- a-Hf$_{0.54}$Al$_{0.23}$Si$_{0.23}$O$_{0.754}$N$_{0.754}$: r2SCAN+rVV10 (remark: a learned potential made the glass) vibrational entropy at 300 K 2.06 k_B per atom, zero-point energy 82.4 meV/atom
- rhombohedral La$_2$RhSe (space group No. 166): r2SCAN+rVV10 energy above hull 73 meV/atom, cohesive energy 5.70 eV/atom, states at Fermi level 0.61 per eV per atom, unenhanced Sommerfeld coefficient 5.76 mJ/(mol K²), density 6.97 g/cm³
- rhombohedral Sc$_4$Ru$_2$PdGa (space group No. 166): r²SCAN energy above hull 58 meV/atom, cohesive energy 5.17 eV/atom, states at Fermi level 0.35 per eV per atom, unenhanced Sommerfeld coefficient 6.56 mJ/(mol K²), density 6.76 g/cm³
- monoclinic Ta$_2$VCN$_2$ (space group No. 8), in the unit cell of Ta$_2$NbCN$_2$: PBEsol+DMFT electronic heat capacity coefficient γ 10.338 mJ/(mol K²)
- tetragonal CsPb2Cl5 (space group I4/mcm): r2SCAN+rVV10 vibrational entropy (50 K) 72.8 J/(mol K), vibrational entropy (100 K) 164.0 J/(mol K), vibrational entropy (200 K) 285.6 J/(mol K), vibrational entropy (298 K) 361.6 J/(mol K), vibrational entropy (600 K) 499.2 J/(mol K), vibrational entropy (1000 K) 600.8 J/(mol K)
- Fe$_{69}$Co$_{18}$Y$_{13}$ metallic glass: r²SCAN (remark: a learned potential made the glass) vibrational entropy at 300 K 3.80 k_B per atom, zero-point energy 33.8 meV/atom
- monoclinic ZnInVF$_6$ (space group No. 5): r2SCAN+U isochoric heat capacity (50 K) 61.2 J/(mol K), isochoric heat capacity (100 K) 111.6 J/(mol K), isochoric heat capacity (200 K) 170.1 J/(mol K), isochoric heat capacity (298 K) 195.3 J/(mol K), isochoric heat capacity (600 K) 216.0 J/(mol K), isochoric heat capacity (1000 K) 221.4 J/(mol K)
- Sc3HfPd4 (space group R-3m): r²SCAN energy above hull 17 meV/atom, cohesive energy 5.19 eV/atom, states at Fermi level 0.63 per eV per atom, unenhanced Sommerfeld coefficient 11.92 mJ/(mol K²), density 8.50 g/cm³, formation energy with spin-orbit coupling -0.834 eV/atom
- Be2Si2P3As (space group C2): GGA-PBEsol lowest optical phonon at the zone centre (negative if imaginary) 152.6 cm⁻¹, mean linear thermal expansion coefficient at 300 K 4.166 10⁻⁶/K, mean Grüneisen parameter at 300 K 0.629, heat capacity at constant pressure at 300 K 153.68 J/(mol K), entropy at 298.15 K 146.24 J/(mol K)
- monoclinic HfSnO$_4$ (space group No. 14): GGA-PBEsol lowest optical phonon at the zone centre (negative if imaginary) 86.84 cm⁻¹, mean linear thermal expansion coefficient at 300 K 2.782 10⁻⁶/K, mean Grüneisen parameter at 300 K 0.667, heat capacity at constant pressure at 300 K 115.02 J/(mol K), entropy at 298.15 K 117.66 J/(mol K)
- monoclinic BiIn$_3$Te$_6$ (space group No. 11): PET-MAD, harmonic, on a structure that the potential relaxed and DFT didn't ratio of the lowest phonon gap's upper edge to its lower (1 if there is no gap) by a learned potential 1, zero-point energy by a learned potential 17.5 meV per atom, vibrational entropy at 298 K by a learned potential 494 J/(mol K)
- Y3RuSn3Ge2 (space group P-62m): PBEsol+DMFT electronic heat capacity coefficient γ 11.484 mJ/(mol K²)
- B19 MoRh (space group Pmma): GGA-PBEsol lowest optical phonon at the zone centre (negative if imaginary) 79.86 cm⁻¹, mean linear thermal expansion coefficient at 300 K 6.800 10⁻⁶/K, mean Grüneisen parameter at 300 K 2.172, heat capacity at constant pressure at 300 K 48.42 J/(mol K), entropy at 298.15 K 60.66 J/(mol K)
- monoclinic MnN$_2$Se$_2$ (space group No. 12): r2SCAN+rVV10 energy above hull 20 meV/atom, cohesive energy 4.10 eV/atom, states at Fermi level 0.07 per eV per atom, unenhanced Sommerfeld coefficient 0.80 mJ/(mol K²), density 3.80 g/cm³
- cubic DyRuGa$_3$ (space group No. 221): r²SCAN energy above hull 3 meV/atom, states at Fermi level 0.33 per eV per atom, unenhanced Sommerfeld coefficient 3.90 mJ/(mol K²), density 9.09 g/cm³
- NiS2, (100) film, about 9 Å thick, with Te for the outermost S: PBEsol+DMFT electronic heat capacity coefficient γ 6.252 mJ/(mol K²)
- rocksalt mercury polonide (HgPo): r2SCAN+rVV10 energy above hull 56 meV/atom, cohesive energy 1.58 eV/atom, states at Fermi level 0.60 per eV per atom, unenhanced Sommerfeld coefficient 2.82 mJ/(mol K²), density 11.41 g/cm³, formation energy with spin-orbit coupling -0.031 eV/atom [measured: density 11.1 g/cm³ (halite type)]
- trigonal Ti$_3$S$_2$Se$_4$ (space group No. 156), biaxial ε$_∥$ = -0.5%, (0001) plane: PBEsol+DMFT electronic heat capacity coefficient γ 4.887 mJ/(mol K²)
- cubic Ta$_6$NiPt (space group No. 200): PBEsol+DMFT electronic heat capacity coefficient γ 15.368 mJ/(mol K²)
- monoclinic Pd$_8$InSn$_2$ (space group No. 12): r²SCAN energy above hull 54 meV/atom, cohesive energy 4.26 eV/atom, states at Fermi level 0.43 per eV per atom, unenhanced Sommerfeld coefficient 11.2 mJ/(mol K²), density 11.08 g/cm³, formation energy with spin-orbit coupling -0.459 eV/atom
- hexagonal BaAuAs (space group No. 187): r2SCAN+rVV10 energy above hull 14 meV/atom, cohesive energy 4.10 eV/atom, states at Fermi level 0.05 per eV per atom, unenhanced Sommerfeld coefficient 0.36 mJ/(mol K²), density 8.37 g/cm³, formation energy with spin-orbit coupling -1.070 eV/atom
- trigonal Ba$_6$PdPt$_2$ (space group No. 162): r2SCAN+rVV10 energy above hull 4 meV/atom, cohesive energy 3.92 eV/atom, states at Fermi level 0.46 per eV per atom, unenhanced Sommerfeld coefficient 9.81 mJ/(mol K²), density 5.45 g/cm³, formation energy with spin-orbit coupling -0.549 eV/atom
- NiTiB6N6F6 (space group P312): a learned potential, harmonic, on a structure that the potential relaxed and DFT didn't ratio of the lowest phonon gap's upper edge to its lower (1 if there is no gap) by a learned potential 1.01, zero-point energy by a learned potential 117.8 meV per atom, vibrational entropy at 298 K by a learned potential 270 J/(mol K)
- tetragonal Ni$_9$GaAl$_2$ (space group No. 123): r²SCAN energy above hull 0.0 meV/atom, cohesive energy 4.70 eV/atom, states at Fermi level 0.51 per eV per atom, unenhanced Sommerfeld coefficient 14.5 mJ/(mol K²), density 8.20 g/cm³